According to DFT-PBEsol, Pt$_2$Ni$_8$Ga(001) surface [No. 12] (d$_{slab}$ = 10.9 Å) has a net spin moment of 0.39 μB/atom.
According to DFT (r2SCAN), Mn$_2$FeGa$_3$ [No. 64] has a net spin moment of 0.00 μB/atom.
According to LDA (VWN), CsTmS$_2$ [No. 166] (-1% biaxial strain parallel to (0001)) has a net spin moment of 0.50 μB/atom.
At the HISS level, Co$_2$Pt$_2$Cu [No. 44] shows a net spin moment of 0.92 μB/atom.
At the DFT-PBEsol level, ZnNi$_2$V$_2$O$_8$ [No. 64] shows a net spin moment of 0.31 μB/atom.
At the DFT-PBEsol level, La$_6$IrGa$_2$ [No. 189] shows a net spin moment of 0.00 μB/atom.
At the r2SCAN+U+rVV10 level, WH$_2$Br$_6$ [No. 15] shows a net spin moment of 0.00 μB/atom.
According to r2SCAN+U+rVV10, Cs$_4$Bi$_2$CuCl$_{12}$ [No. 12] has a net spin moment of 0.00 μB/atom.
According to hybrid DFT (HSE06), ScCuCoGa [F-43m] (on the lattice of ScIrCoGa) has a net spin moment of 0.45 μB/atom.
At the DFT (r2SCAN) level, CaIr$_2$GaSi [No. 107] shows a net spin moment of 0.00 μB/atom.
At the revPBE+D3 level, KEuPSe$_4$ [No. 11] (remark: in its own antiferromagnetic order) shows a net spin moment of 0.00 μB/atom.
At the HISS level, Mn$_2$AlPt [No. 123] (remark: not the ground state) shows a net spin moment of 2.05 μB/atom.